SrZr₂N₃ [No. 164]; r2SCAN+rVV10, from the optical spectrum; free-carrier plasma frequency ω_p: 4.40 eV